DFT results

## SrCa3S4 (Cmmm)
HSE06 results
theoretical E_g^dir: 3.40 eV
theoretical E_g (with SOC): 3.37 eV

## Mg8Ni (No. 139)
r2SCAN results
bare plasma frequency ω_pl: 5.66 eV
Fermi-surface rms average of v_F: 8.43 ×10⁵ m/s
bulk resistivity × electron mean free path: 14.3 ×10⁻¹⁶ Ω m²
ħω_p,min: 5.50 eV
maximum plasma frequency: 5.74 eV
figure of merit ρλ along the optimal transport axis: 14.1 ×10⁻¹⁶ Ω m²

## TcCl4 (Pbca), at 300 K
r2SCAN+rVV10 results
median phonon group velocity (heat-carrying modes, minimum-κ direction): 1.1 km s⁻¹
median relaxation time of heat-carrying phonons along the lowest-κ direction: 12 ps

## Cd2Zn2Te3Se (No. 5)
r2SCAN+rVV10 shifted to the HSE06 gap results
theoretical optical absorption onset relative to E_g: 0.09 eV
absorption threshold for vertical transitions at α = 10 μm⁻¹: 3.09 eV
α_direct at λ = 589 nm: 3.3 per μm
photovoltaic efficiency limit of a 0.5 μm film from direct optical transitions: 24.7 %

## Cs2BiWO4(PO4) (Ibca)
r2SCAN results
average Cs Bader charge: 0.90 e
average Bi Bader charge: 2.15 e
average W Bader charge: 2.90 e
average P Bader charge: 3.85 e
average O Bader charge: -1.34 e

## BSeF (No. 160), 300 K
r2SCAN+rVV10 results
C_V/V: 1.94 MJ/(m³ K)

## U2Ru5In (No. 55)
r2SCAN results
mean atomic volume: 16.6 Å^3/atom

## Rb4SnO4 (No. 2)
r2SCAN results
average Rb Bader charge: 0.83 e
average Sn Bader charge: 2.23 e
average O Bader charge: -1.38 e